Simulation summary

| formula | space group | system | functional | calculated energy band gap [eV] | experiment |
|---|---|---|---|---|---|
| MgPo | P63/mmc | - | hybrid DFT (HSE06) | 0.92 | - |
| (10-10)-oriented SSb2Y3 surface | P-3m1, trigonal | 14.4 Å film | hybrid DFT (HSE06) | 0.00 | - |
| AgTeTl | Pnma, orthorhombic | -0.8% biaxial strain in the (001) plane | DFT-LDA | 0.54 | - |
| CsF4MgRb | I4mm, tetragonal | - | TASK | 9.71 | - |
| NbSe4W | Pm, monoclinic | - | r2SCAN+rVV10 | 0.00 | - |
| RbKCdBr4 | P21/m | - | r2SCAN+rVV10 | 3.72 | - |
| Cl6PdS2 | P-1, triclinic | - | SOGGA11-X | 4.98 | - |
| IrPSi | Pmn21, orthorhombic | +0.75% biaxial strain in the (010) plane | HSEsol | 0.54 | - |
| CuNaTe3Th | Cmcm, orthorhombic | - | r2SCAN+rVV10 | 1.22 | - |
| S4Se2Sn2Zr | C2/m, monoclinic | +1.5% biaxial strain in the (001) plane | r2SCAN0 | 2.03 | - |
| Cl8K2Po | C2/m, monoclinic | - | hybrid DFT (HSE06) | 4.10 | - |
| FrScO2 | P63/mmc | - | HSE03+SOC | 3.33 | - |
| AlO4P | P-1, triclinic | - | hybrid DFT (HSE06) | 7.53 | AlO4P (phase not stated): optical gap 8.1 eV |
| Au3Rb2Sb4 | Fmmm, orthorhombic | - | DFT (r2SCAN) | 0.00 | - |
| H7YbZr2 | I4mm, tetragonal | - | DFT (r2SCAN) | 0.00 | - |
| orthorhombic B12C2Mg | - | - | DFT (r2SCAN) | 2.41 | - |
| AuRhTeO6 | P-31c | - | DFT (r2SCAN) | 0.11 | - |
| Ag2CaNpS4 | I-4m2, tetragonal | - | hybrid DFT (HSE06) | 0.61 | - |
| Ge3S2Se | P3m1, trigonal | - | hybrid DFT (HSE06) | 0.67 | - |
| Pb5S5Se2Sn2 | R3m, rhombohedral | - | SCAN+rVV10 | 0.25 | - |
| GeSi7 | P-4m2, tetragonal | +3% biaxial strain in the (001) plane | SCAN | 0.28 | - |
| Bi6O16P2Zr | C2, monoclinic | - | DFT (r2SCAN) | 3.37 | - |
| Fe3GaSi2 | P6/mmm, hexagonal | -0.8% biaxial strain in the (0001) plane | HSE03 | 0.00 | - |
| BaPt2As2 | C2/m | - | hybrid DFT (HSE06) | 0.00 | - |
| S2SeTe2Zn5 | Cm, monoclinic | +2% biaxial strain in the (001) plane | hybrid DFT (HSE06) | 1.95 | - |
| AsB4P3 | P3m1, trigonal | +2.4% shear strain between [11-20] and [1-100] | evGW0@r2SCAN | 1.38 | - |
| IrMn2O9Sr3 | P-3m1, trigonal | - | hybrid DFT (HSE06) | 0.00 | - |
| AlK2O4Sc | I-4, tetragonal | - | hybrid DFT (HSE06) | 5.45 | - |
| Br8K3PbTl3 | R-3m, rhombohedral | - | hybrid DFT (HSE06) | 4.19 | - |
| omeiite (OsAs2) | Pnnm | - | r2SCAN+rVV10 | 0.81 | optical gap 0.9 eV (300 K, direct) |
| Al2Ir6Zn3Zr | Immm, orthorhombic | -1.5% biaxial strain in the (100) plane | HISS | 0.00 | - |
| delafossite AlCuO2 | R-3m, rhombohedral | -2% uniaxial strain along [0001] | DFT (PBEsol) | 2.15 | - |